Simulation summary

Crystal  Symmetry  Case  Theory  Volume in LDA [Å³ per atom]  Formation energy in LDA [eV per atom]
B1 Ge1 O2  C2  compare: mixture  LDA  14.20  -1.908